Formula & Space group & System & Method & Highest filled level of the slab below the vacuum [eV] & Tensile surface stress averaged over directions [N/m] \\
\hline
BaFeF4(100) surface & Cmc2_1 & top layer BaFeF4, then BaFeF4 & r2SCAN+U & 3.80 & 0.6 \\